K3LiHf2O6 [C2/m], temperature: 300
functional: Boltzmann equation in PET-MAD, on a structure that the potential relaxed and DFT didn't
avg. phonon linewidth/frequency (300 K, BTE, ML potential): 25.34 %